| Crystal | Symmetry | System | Method | Remark | Result |
|---|---|---|---|---|---|
| K3Mn2Cl2F5 | I4/mmm | - | r²SCAN+U | - | average Bader volume of K 19.0 Å3; average Bader volume of Mn 10.0 Å3; average Bader volume of Cl 32.3 Å3; average Bader volume of F 15.0 Å3 |
| Bi3Ca5F | I4/mcm | Dy(Ca) center, Wyckoff 4c, x = 0, y = 0, z = 0, in the chemical potential limit that most favors the defect | r²SCAN+rVV10 with HSE06 band edges | - | midgap formation energy 0.10 eV |
| Y6Au2Se | P21/c | - | r²SCAN | - | magnetisation μ0M 0.067 T; spin polarisation P(EF) 2 % |
| β-ferrous sulfate | - | - | r²SCAN+U | - | average frequency weighted by the Fe partial VDOS 187 cm⁻¹; average frequency weighted by the S partial VDOS 692 cm⁻¹; average frequency weighted by the O partial VDOS 518 cm⁻¹ |
| CuNi7 | Fm-3m | - | GGA-PBEsol | without LO-TO splitting | highest optical phonon frequency at Γ 314 cm⁻¹ |
| NpP4S12 | I41/a | (110) surface plane, outermost layer S, subsurface 2 S, S, P, P and S | r²SCAN | - | surface energy per unit area 0.18 J m⁻² |
| HoN5Sm4 | I4 | - | r²SCAN | - | splitting of the top two valence bands 0.00 eV |
| B2F2O3Pb | P31m | electron transport | HSE06 + SOC | - | (PF/τ)_max (300 K) 15 ×10¹⁰ W/(m K² s); (PF/τ)_max (600 K) 28 ×10¹⁰ W/(m K² s); (PF/τ)_max (900 K) 30 ×10¹⁰ W/(m K² s) |
| As5La3O12 | I-43m | - | r²SCAN | - | splitting of the top two valence bands 0.17 eV |
| HgZnTe2 | I-42d | - | r²SCAN+rVV10 | - | calculated minimum direct band gap with spin-orbit coupling 0.34 eV |
| Al3B2P3Sb2 | R3m | - | GGA-PBEsol | - | cell volume per atom 19.5 Å^3/atom |
| AgO6ScSr2 | Fm-3m | - | LDA | doubtful | harmonic average of the effective mass of holes over crystal directions 1.240 m_e |
| CeNi2Sn | Pmma | - | r²SCAN | - | magnetic moment per atom 0.00 Bohr magnetons per atom |
| Hf2SnTi3 | Fmmm | - | r²SCAN | - | Ti-site μ_spin magnitude (incl. SOC) 0.44 Bohr magnetons |
| Cu2Na2S4Zr | C2/m | T = 300 K | r²SCAN | - | median vg (heat carriers, highest-κ direction) 2.2 km s⁻¹; τ_median of heat carriers along the axis of largest κ 3.2 ps |
| Al5CuSe8 | C2 | - | r²SCAN | - | root-mean-square displacement of Cu along one axis at 298 K 0.133 angstrom; root-mean-square displacement of Al along one axis at 298 K 0.100 angstrom; root-mean-square displacement of Se along one axis at 298 K 0.101 angstrom |
| Mn2Bi3 | R-3c | - | r²SCAN + SOC | - | manganese orbital moment m_orb for S ∥ c 0.070 Bohr magnetons; orbital moment of Mn for a-axis magnetisation 0.071 Bohr magnetons |
| BaCu2GeS3Se | P1 | +1% biaxial strain in the (100) plane | r²SCAN | - | elastic strain energy 1.194 meV atom⁻¹; average of the two in-plane principal stresses (tension taken as positive) 0.825 GPa |
| BLa2NiPt6 | R-3m | - | r²SCAN | - | cell volume per atom 18.1 Å^3/atom |
| Au2BaZn2 | P4/nmm | - | r²SCAN+rVV10 | - | magnetic moment per atom 0.00 Bohr magnetons per atom |
| Ca2Ga7Pd | P-4m2 | - | r²SCAN | - | unsigned quadrupole coupling constant (QCC) of Pd 37.8 MHz; position of the highest-frequency peak in the palladium NQR spectrum 11.3 MHz |
| CoGa3Ni | P2/m | - | r²SCAN | - | Ga 4p orbital occupancy per atom 2.2; barycentre of the filled part of the Ga 4p band referenced to the Fermi energy -4.48 eV |
| Al13Ba7 | P-3m1 | - | r²SCAN | has imaginary modes; without LO-TO splitting | highest optical phonon frequency at Γ 311 cm⁻¹ |
| BKN2Na2 | I4/mmm | p-type conduction | HSE06 + SOC | - | (PF/τ)_max (300 K) 30 ×10¹⁰ W/(m K² s); (PF/τ)_max (600 K) 48 ×10¹⁰ W/(m K² s); (PF/τ)_max (900 K) 54 ×10¹⁰ W/(m K² s) |
| PS3Se2Y6 | C2/m | - | r²SCAN | - | resistivity × MFP, worst axis 23.1 ×10⁻¹⁶ Ω m² |
| La4Ni2Ru | I-42d | - | r²SCAN | - | R at λ = 450 nm 59 %; R at λ = 550 nm 61 %; R at λ = 633 nm 62 %; R at λ = 650 nm 61 % |
| TaCu | R-3m | - | HSE12s | - | near-Fermi-level density of states (DOS, window half-width ≈ 0.2 eV) 0.595 states/eV per atom; mean Fermi speed 6.759 10⁵ m/s |
| ordered In0.25Ga1.75O3 | P-1 | In 3d5/2 XPS peak | HSE06 | - | electron binding energy with the valence band edge Ev taken as zero 439.14 eV |
| γ-tin nitride | - | Sn(i) center | HSE06 | further charges may be stable | transition level (3+/4+) above Ev 1.52 eV; transition level (3+/4+) below Ec 0.12 eV; triple donor level (2+/3+) above Ev 1.57 eV; triple donor level (2+/3+) below Ec 0.07 eV; double donor level (+/2+) above Ev 1.60 eV; double donor level (+/2+) below Ec 0.03 eV |
| Cu2Ge4VZr | P4mm | - | r²SCAN | - | cell volume per atom 15.2 Å^3/atom |
| Mo2GaC | C2/m | - | r²SCAN | - | near-Fermi-level density of states (DOS, window half-width ≈ 0.2 eV) 0.541 states/eV per atom; relative energy E_rel (reference: P63/mmc structure) 42.15 meV atom⁻¹ |
| BaRu2Si2 | Fddd | (101) surface plane | r²SCAN | - | surface energy per unit area 1.33 J m⁻² |